formula & symmetry & system & functional & remark & result \\
\hline
Pb0.364Hg0.636Te & No. 8 & random alloy & r2SCAN+rVV10 & The cell didn't keep the structure that is given, since its atoms moved up to 2.8 Å from their sites and it was strained by 33%, so its values are those of a distorted form; The semilocal gap was 0.11 eV narrower at other k-points than at the end members' valleys, so the gap is too wide by about that & mean bond length dav(Hg–Te) 3.10 Å; mean bond length dav(Pb–Te) 3.32 Å \\
Ag3As0.5P0.5O4 & No. 218 & random alloy & r2SCAN & The cell didn't keep the structure that is given, since the atoms of one kind of site moved 0.28 Å together, so its values are those of a distorted form & mean bond length dav(As–O) 1.70 Å; mean bond length dav(P–O) 1.55 Å \\